Computed values

At the DFT-r2SCAN level, ZrAl26B54 (P6/mmm) shows a magnetic moment of 0.00 μB/formula unit.

According to DFT-r2SCAN, Mo2PuSi2C (P4/mmm) has a total magnetic moment of 0.00 μB/formula unit.

According to r²SCAN+rVV10, BiMn2Ba2Sb3 (Imm2) has a net moment m per formula unit of 0.00 μ_B.

According to r²SCAN+rVV10, Bi2Au2Ca3 (Immm) has a net magnetisation of 0.00 μB per formula unit.